Computed values

Be5Cd2Hg3Te10 [Pna21, orthorhombic] by r2SCAN+rVV10 → total spin moment 0.00 μB/formula unit
K2Si2S5 [C2/c, monoclinic] by r2SCAN+rVV10 → total spin moment 0.00 μB/formula unit